Computed values

| Crystal | observed | Theory | Remark | Result |
|---|---|---|---|---|
| In0.0625Ga0.9375N/In0.1875Ga0.8125N on ZnO(0001) | - | HSE06 + SOC | - | conduction band offset of In0.1875Ga0.8125N with respect to In0.0625Ga0.9375N -0.310 eV; theoretical bandgap of In0.0625Ga0.9375N 2.90 eV; theoretical bandgap of In0.1875Ga0.8125N 2.40 eV |
| Ge/Si heterojunction, strained to Si0.71875Ge0.28125 (110) | the interface of Si with Ge: conduction band offset 0.05 eV (in size, (001) face, Ge deposited by CVD on (001) Si, probably not pseudomorphic, reverse-bias capacitance), valence band offset 0.21 eV (in size, capacitance-voltage) | HSE06 + SOC | - | conduction band offset of Si with respect to Ge -0.346 eV; valence band offset of Ge with respect to Si 0.941 eV; theoretical bandgap of Ge 0.448 eV; theoretical bandgap of Si 1.04 eV |
| CdSe/CdSSe (43.75% Se) heterojunction, strained to ZnTe (001) | - | HSE06 + SOC | - | conduction band offset of CdS0.5625Se0.4375 with respect to CdSe 0.062 eV; valence band offset of CdSe with respect to CdS0.5625Se0.4375 0.208 eV; theoretical bandgap of CdSe 1.381 eV; theoretical bandgap of CdS0.5625Se0.4375 1.652 eV |
| In0.5Al0.5As0.3125P0.6875/Al0.1875Ga0.8125As0.625P0.375 heterojunction, strained to GaAs (001) | - | HSE06 + SOC | - | conduction band offset of Al0.1875Ga0.8125As0.625P0.375 with respect to In0.5Al0.5As0.3125P0.6875 0.085 eV; valence band offset of In0.5Al0.5As0.3125P0.6875 with respect to Al0.1875Ga0.8125As0.625P0.375 -0.311 eV; theoretical bandgap of In0.5Al0.5As0.3125P0.6875 2.046 eV; theoretical bandgap of Al0.1875Ga0.8125As0.625P0.375 1.820 eV |
| Hg0.625Mg0.375Se0.8125Te0.1875/Hg0.125Cd0.5Mg0.375S0.3125Se0.1875Te0.5 heterojunction, strained to GaSb (001) | - | HSE06 + SOC | - | conduction band offset of Hg0.125Cd0.5Mg0.375S0.3125Se0.1875Te0.5 with respect to Hg0.625Mg0.375Se0.8125Te0.1875 0.724 eV; valence band offset of Hg0.625Mg0.375Se0.8125Te0.1875 with respect to Hg0.125Cd0.5Mg0.375S0.3125Se0.1875Te0.5 0.029 eV; theoretical bandgap of Hg0.625Mg0.375Se0.8125Te0.1875 0.799 eV; theoretical bandgap of Hg0.125Cd0.5Mg0.375S0.3125Se0.1875Te0.5 1.552 eV |
| ZnSeTe (6.25% Te)/HgZnS (62.5% Hg) heterojunction, strained to ZnSe0.9375Te0.0625 (001) | - | HSE06 + SOC | - | conduction band offset of Hg0.625Zn0.375S with respect to ZnSe0.9375Te0.0625 -1.216 eV; valence band offset of ZnSe0.9375Te0.0625 with respect to Hg0.625Zn0.375S 0.260 eV; theoretical bandgap of ZnSe0.9375Te0.0625 2.180 eV; theoretical bandgap of Hg0.625Zn0.375S 1.224 eV |
| Hg0.3125Zn0.5625Mg0.125S/Hg0.0625Zn0.9375S0.5625Te0.4375 heterojunction, strained to ZnSe (001) | - | HSE06 + SOC | - | conduction band offset of Hg0.0625Zn0.9375S0.5625Te0.4375 with respect to Hg0.3125Zn0.5625Mg0.125S 0.695 eV; valence band offset of Hg0.3125Zn0.5625Mg0.125S with respect to Hg0.0625Zn0.9375S0.5625Te0.4375 -0.931 eV; theoretical bandgap of Hg0.3125Zn0.5625Mg0.125S 2.093 eV; theoretical bandgap of Hg0.0625Zn0.9375S0.5625Te0.4375 1.857 eV |
| K0.5Na0.5Ta0.5Nb0.5O3/LaAl0.25Sc0.75O3 on K0.5Na0.5Ta0.5Nb0.5O3(001) | - | a dielectric-dependent hybrid + SOC | this method failed a lab check: barrier for electrons | conduction band offset of LaAl0.25Sc0.75O3 with respect to K0.5Na0.5Ta0.5Nb0.5O3 2.927 eV |
| Al0.875Ga0.125P0.75Sb0.25/Ge heterojunction, strained to GaAs (110) | - | HSE06 + SOC | this method failed a lab check: barrier for electrons | conduction band offset of Ge with respect to Al0.875Ga0.125P0.75Sb0.25 0.138 eV |
| β-Al1.25In0.25Ga0.5O3/β-Al0.75In0.5Ga0.75O3 on β-Ga2O3(010) | - | a dielectric-dependent hybrid + SOC | - | conduction band offset of β-Al0.75In0.5Ga0.75O3 with respect to β-Al1.25In0.25Ga0.5O3 -0.789 eV; theoretical bandgap of β-Al1.25In0.25Ga0.5O3 5.919 eV; theoretical bandgap of β-Al0.75In0.5Ga0.75O3 4.960 eV |
| GaAsSb (62.5% Sb)/GeSn (3.125% Sn) heterojunction, strained to GaAs0.6875Sb0.3125 (110) | - | HSE06 + SOC | this method failed a lab check: barrier for electrons | conduction band offset of Ge0.96875Sn0.03125 with respect to GaAs0.375Sb0.625 -0.504 eV |
| InAs/InGaSb (18.75% In) heterojunction, strained to GaSb (001) | - | HSE06 + SOC | - | conduction band offset of In0.1875Ga0.8125Sb with respect to InAs 0.796 eV; valence band offset of InAs with respect to In0.1875Ga0.8125Sb -0.634 eV; theoretical bandgap of InAs 0.263 eV; theoretical bandgap of In0.1875Ga0.8125Sb 0.425 eV |
| AlP/AlAsP (43.75% P) heterojunction, strained to Al0.5625Ga0.4375P (001) | - | HSE06 + SOC | - | conduction band offset of AlAs0.5625P0.4375 with respect to AlP 0.056 eV; valence band offset of AlP with respect to AlAs0.5625P0.4375 -0.453 eV; theoretical bandgap of AlP 2.231 eV; theoretical bandgap of AlAs0.5625P0.4375 1.833 eV |
| AlAsSb (50% Sb)/AlAsSb (68.75% Sb) heterojunction, strained to InP (001) | - | HSE06 + SOC | - | conduction band offset of AlAs0.3125Sb0.6875 with respect to AlAs0.5Sb0.5 -0.007 eV; valence band offset of AlAs0.5Sb0.5 with respect to AlAs0.3125Sb0.6875 -0.236 eV; theoretical bandgap of AlAs0.5Sb0.5 1.566 eV; theoretical bandgap of AlAs0.3125Sb0.6875 1.324 eV |
| In0.125Al0.875Sb/In0.5625Al0.4375As on GaSb(001) | - | HSE06 + SOC | - | conduction band offset of In0.5625Al0.4375As with respect to In0.125Al0.875Sb -0.863 eV; valence band offset of In0.125Al0.875Sb with respect to In0.5625Al0.4375As 0.398 eV; theoretical bandgap of In0.125Al0.875Sb 1.352 eV; theoretical bandgap of In0.5625Al0.4375As 0.887 eV |
| In0.3125Ga0.6875As0.25Sb0.75/In0.5625Al0.1875Ga0.25As0.4375Sb0.5625 on GaSb(001) | - | HSE06 + SOC | - | conduction band offset of In0.5625Al0.1875Ga0.25As0.4375Sb0.5625 with respect to In0.3125Ga0.6875As0.25Sb0.75 0.0241 eV; valence band offset of In0.3125Ga0.6875As0.25Sb0.75 with respect to In0.5625Al0.1875Ga0.25As0.4375Sb0.5625 0.181 eV; theoretical bandgap of In0.3125Ga0.6875As0.25Sb0.75 0.313 eV; theoretical bandgap of In0.5625Al0.1875Ga0.25As0.4375Sb0.5625 0.518 eV |
| GaAsSb (37.5% Sb)/In0.5625Al0.0625Ga0.375As heterojunction, strained to In0.9375Al0.0625P (001) | - | HSE06 + SOC | - | conduction band offset of In0.5625Al0.0625Ga0.375As with respect to GaAs0.625Sb0.375 -0.341 eV; valence band offset of GaAs0.625Sb0.375 with respect to In0.5625Al0.0625Ga0.375As 0.352 eV; theoretical bandgap of GaAs0.625Sb0.375 0.691 eV; theoretical bandgap of In0.5625Al0.0625Ga0.375As 0.702 eV |
| Cd0.5625Mg0.4375S/In0.125Ga0.875As0.75Sb0.25 on InP(110) | - | HSE06 + SOC | this method failed a lab check: barrier for electrons | conduction band offset of In0.125Ga0.875As0.75Sb0.25 with respect to Cd0.5625Mg0.4375S -0.196 eV |
| InAlAs (56.25% In)/InAlAs (37.5% In) heterojunction, strained to InP (110) | - | HSE06 + SOC | - | conduction band offset of In0.375Al0.625As with respect to In0.5625Al0.4375As 0.195 eV; valence band offset of In0.5625Al0.4375As with respect to In0.375Al0.625As 0.064 eV; theoretical bandgap of In0.5625Al0.4375As 1.299 eV; theoretical bandgap of In0.375Al0.625As 1.559 eV |
| β-(Al0.375Ga0.625)2O3/β-(Al0.75In0.25)2O3 heterojunction, strained to β-AlIn0.25Ga0.75O3 (001) | - | a dielectric-dependent hybrid + SOC | - | conduction band offset of β-(Al0.75In0.25)2O3 with respect to β-(Al0.375Ga0.625)2O3 0.167 eV; theoretical bandgap of β-(Al0.375Ga0.625)2O3 5.803 eV; theoretical bandgap of β-(Al0.75In0.25)2O3 6.125 eV |
| InAs0.6875Sb0.3125/Al0.1875Ga0.8125Sb on GaSb(110) | - | HSE06 + SOC | a layer has next to no gap | conduction band offset of Al0.1875Ga0.8125Sb with respect to InAs0.6875Sb0.3125 0.915 eV; valence band offset of InAs0.6875Sb0.3125 with respect to Al0.1875Ga0.8125Sb -0.154 eV; theoretical bandgap of InAs0.6875Sb0.3125 0.041 eV; theoretical bandgap of Al0.1875Ga0.8125Sb 0.802 eV |
| AlAsP (50% P)/AlGaP (18.75% Al) heterojunction, strained to AlAs0.3125P0.6875 (001) | - | HSE06 + SOC | - | conduction band offset of Al0.1875Ga0.8125P with respect to AlAs0.5P0.5 0.258 eV; valence band offset of AlAs0.5P0.5 with respect to Al0.1875Ga0.8125P -0.235 eV; theoretical bandgap of AlAs0.5P0.5 2.008 eV; theoretical bandgap of Al0.1875Ga0.8125P 2.031 eV |
| In0.5Ga0.5As0.9375P0.0625/InAsP (25% P) heterojunction, strained to InP (001) | - | HSE06 + SOC | - | conduction band offset of InAs0.75P0.25 with respect to In0.5Ga0.5As0.9375P0.0625 -0.0943 eV; valence band offset of In0.5Ga0.5As0.9375P0.0625 with respect to InAs0.75P0.25 -0.0332 eV; theoretical bandgap of In0.5Ga0.5As0.9375P0.0625 0.698 eV; theoretical bandgap of InAs0.75P0.25 0.570 eV |
| AlGaN (81.25% Al)/InAlN (18.75% In) heterojunction, strained to GaN (0001) | - | HSE06 + SOC | - | conduction band offset of In0.1875Al0.8125N with respect to Al0.8125Ga0.1875N -0.736 eV; theoretical bandgap of Al0.8125Ga0.1875N 4.67 eV; theoretical bandgap of In0.1875Al0.8125N 3.67 eV |
| Ge/HgMgS (12.5% Hg) heterojunction, strained to Ge (110) | - | HSE06 + SOC | this method failed a lab check: barrier for electrons | conduction band offset of Hg0.125Mg0.875S with respect to Ge 0.067 eV |
| β-(Al0.375Ga0.625)2O3/β-Al1.25In0.25Ga0.5O3 heterojunction, strained to β-(Al0.375Ga0.625)2O3 (010) | - | a dielectric-dependent hybrid + SOC | - | conduction band offset of β-Al1.25In0.25Ga0.5O3 with respect to β-(Al0.375Ga0.625)2O3 -0.068 eV; theoretical bandgap of β-(Al0.375Ga0.625)2O3 5.973 eV; theoretical bandgap of β-Al1.25In0.25Ga0.5O3 6.064 eV |
| SrTiO3/LaAl0.25Ga0.75O3 heterojunction, strained to SrTiO3 (001) | - | a dielectric-dependent hybrid + SOC | this method failed a lab check: barrier for electrons | conduction band offset of LaAl0.25Ga0.75O3 with respect to SrTiO3 2.22 eV |
| InAlSb (56.25% In)/InAsSb (50% Sb) heterojunction, strained to In0.5625Al0.4375Sb (001) | - | HSE06 + SOC | a layer has next to no gap | conduction band offset of InAs0.5Sb0.5 with respect to In0.5625Al0.4375Sb -0.902 eV; valence band offset of In0.5625Al0.4375Sb with respect to InAs0.5Sb0.5 0.014 eV; theoretical bandgap of In0.5625Al0.4375Sb 0.883 eV; theoretical bandgap of InAs0.5Sb0.5 -0.005 eV |
| InGaAs (12.5% In)/In0.0625Al0.9375As0.9375Sb0.0625 heterojunction, strained to GaAs0.9375P0.0625 (001) | - | HSE06 + SOC | - | conduction band offset of In0.0625Al0.9375As0.9375Sb0.0625 with respect to In0.125Ga0.875As 0.222 eV; valence band offset of In0.125Ga0.875As with respect to In0.0625Al0.9375As0.9375Sb0.0625 0.424 eV; theoretical bandgap of In0.125Ga0.875As 1.097 eV; theoretical bandgap of In0.0625Al0.9375As0.9375Sb0.0625 1.743 eV |
| SiGe (3.125% Ge)/SiGe (25% Ge) heterojunction, strained to Si (110) | - | HSE06 + SOC | - | conduction band offset of Si0.75Ge0.25 with respect to Si0.96875Ge0.03125 0.0533 eV; valence band offset of Si0.96875Ge0.03125 with respect to Si0.75Ge0.25 -0.241 eV; theoretical bandgap of Si0.96875Ge0.03125 1.09 eV; theoretical bandgap of Si0.75Ge0.25 0.907 eV |
| InP/Hg0.4375Zn0.5Mg0.0625Se heterojunction, strained to InP (110) | - | HSE06 + SOC | this method failed a lab check: barrier for electrons | conduction band offset of Hg0.4375Zn0.5Mg0.0625Se with respect to InP -0.485 eV |
| AlAsSb (75% Sb)/InAsSb (6.25% Sb) heterojunction, strained to InAs (110) | - | HSE06 + SOC | - | conduction band offset of InAs0.9375Sb0.0625 with respect to AlAs0.25Sb0.75 -1.269 eV; valence band offset of AlAs0.25Sb0.75 with respect to InAs0.9375Sb0.0625 0.015 eV; theoretical bandgap of AlAs0.25Sb0.75 1.474 eV; theoretical bandgap of InAs0.9375Sb0.0625 0.221 eV |